DFT results

formula, symmetry, functional, Co 3d electron count per atom (filled states), Co 3d-band center vs. E_F (occupied states) [eV], Al 3p electron count per atom (filled states), Al 3p-band center vs. E_F (occupied states) [eV], Ge 4s electron count per atom (filled states), Ge 4s-band center vs. E_F (occupied states) [eV]
Al6CoGe2, "P-62m, No. 189", r2SCAN meta-GGA, 8.1, -2.21, 1.9, -4.79, 1.3, -8.83